Calculated properties

## magnesium aluminum selenide (MgAl2Se4) (space group No. 121)
DFT (r2SCAN) results
cell volume: 353.1 Å³
number of atoms in the cell: 14

## ordered Al0.5Ga0.5As (space group No. 123)
PBE+D3 results
cell volume: 75.20 Å³
number of atoms in the cell: 4

## In2Sb4O8BrCl (space group I4/mmm)
DFT (r2SCAN) results
cell volume (32 atoms): 495.2 Å³

## Ba-Sr-Zn compound BaSr2Zn4 (space group No. 71)
PET-OMat-S (machine-learned potential) results
cell volume: 432.9 Å³
number of formula units Z: 2